Simulation summary

## orthorhombic Ti6InSb (titanium indium antimonide) (Amm2, orthorhombic)
r²SCAN results
shear modulus: 49 GPa
modulus of elasticity: 128 GPa

## tetragonal Ba2Os3IrB4 (barium osmium iridium boride) (P-4m2, tetragonal)
r²SCAN results
shear modulus: 46 GPa
modulus of elasticity: 120 GPa

## tetragonal intermetallic FePt9Zn2 (P4/mmm, tetragonal)
r²SCAN results
shear modulus: 81.8 GPa
modulus of elasticity: 220 GPa
Poisson ratio: 0.35
mass density: 18.3 g/cm³
bulk modulus −V(∂P/∂V): 240 GPa
A^U: 0.45

## Sc3HfN4 (Pm-3m)
r²SCAN results
shear modulus: 184 GPa
modulus of elasticity: 437 GPa

## Ba2LaPtO6 (Fm-3m)
r²SCAN results
shear modulus: 48.9 GPa
modulus of elasticity: 131 GPa
Poisson ratio: 0.34
mass density: 7.39 g/cm³
bulk modulus −V(∂P/∂V): 135 GPa
A^U: 1.8

## monoclinic CoRuTe4 (cobalt ruthenium telluride) (P2_1/c, monoclinic)
r²SCAN results
shear modulus: 60.6 GPa
modulus of elasticity: 146 GPa
Poisson ratio: 0.21
mass density: 8.40 g/cm³
bulk modulus −V(∂P/∂V): 83.2 GPa
A^U: 0.34

## alpha-calcium orthosilicate (P-3m1, trigonal)
r²SCAN results
shear modulus: 48 GPa
modulus of elasticity: 122 GPa
experimental value: Ca2SiO4 (phase not stated): Young's modulus 140 GPa

## cubic RuPdP (ruthenium palladium phosphide) (F-43m, cubic)
r²SCAN results
shear modulus: 88.6 GPa
modulus of elasticity: 235 GPa
Poisson ratio: 0.33
mass density: 9.23 g/cm³
bulk modulus −V(∂P/∂V): 226 GPa
A^U: 1.6